Task: estimate the r²SCAN0 result for C14 Laves phase NbFe2 (P63/mmc).
Answer: μ_spin(Nb) 0.72 Bohr magnetons and μ_spin(Fe) 3.25 Bohr magnetons